Task: estimate the r2SCAN meta-GGA result for FeCo in Cmmm, No. 65.
Answer: average Fe Bader charge 0.17 e and average Co Bader charge -0.17 e

Task: estimate the r2SCAN meta-GGA result for Ba<sub>2</sub>MnS<sub>3</sub>F<sub>2</sub> in Pnma, No. 62.
Answer: average Ba Bader charge 1.62 e, average Mn Bader charge 1.25 e, average S Bader charge -0.93 e and average F Bader charge -0.85 e

Task: estimate the r2SCAN+rVV10 result for C₁₀H₁₀N₂NaO₄ReS₂ in #2.
Answer: average Na Bader charge 0.90 e, average Re Bader charge 1.95 e, average C Bader charge 0.32 e, average O Bader charge -1.16 e, average N Bader charge -1.27 e and average H Bader charge 0.18 e

Task: estimate the r2SCAN meta-GGA result for FeRh<sub>6</sub>Ir<sub>5</sub> in Immm, No. 71.
Answer: average Fe Bader charge 0.79 e, average Rh Bader charge 0.02 e and average Ir Bader charge -0.18 e

Task: estimate the r2SCAN meta-GGA result for ScHfFeIr in F-43m, No. 216.
Answer: average Sc Bader charge 1.54 e, average Hf Bader charge 1.52 e, average Fe Bader charge -0.73 e and average Ir Bader charge -2.33 e

Task: estimate the r2SCAN meta-GGA result for Sc<sub>2</sub>Ni<sub>3</sub>Si in P6<sub>3</sub>/mmc, No. 194.
Answer: average Sc Bader charge 1.52 e, average Ni Bader charge -0.83 e and average Si Bader charge -0.54 e

Q: What does r2SCAN+rVV10 give for Mg(NH<sub>3</sub>)<sub>2</sub>Br<sub>2</sub> in Pnma, No. 62?
A: The average Mg Bader charge is 1.73 e, the average N Bader charge is -1.27 e, the average H Bader charge is 0.41 e and the average Br Bader charge is -0.83 e.

Task: estimate the r2SCAN meta-GGA result for TiMoP<sub>2</sub> in P-3m1, No. 164.
Answer: average Ti Bader charge 1.42 e, average Mo Bader charge 0.93 e and average P Bader charge -1.17 e